spinel MnFe2O4 (Fd-3m) by HSE → free path beyond which half of the heat is carried at 300 K by the Boltzmann equation in HSE06 101.1 nm, share of the heat-carrying phonons' scattering that is by four-phonon collisions at 300 K by the Boltzmann equation in HSE06 5.4 %